First-principles data

At the DFT (PBEsol) level, SnFe2U2 (space group P4/mbm) shows a volume of the unit cell of 170.5 Å³ and a number of atoms in the cell of 10. At the DFT (r2SCAN) level, Rh2TaB2 (space group P3121) shows a volume of the unit cell (15 atoms) of 183.8 Å³. According to r²SCAN+rVV10, PdCu2Be6 (space group R-3m) has a volume of the unit cell (hexagonal axes) of 494.6 Å³ and a number of atoms in the cell of 54. According to rigid-ion Morse (force field), MnZrO3 (space group R3c) (remark: not the ground state) has a volume of the unit cell (hexagonal axes) of 370.7 Å³, a number of atoms in the cell of 30 and a volume per atom of 12.36 Å³.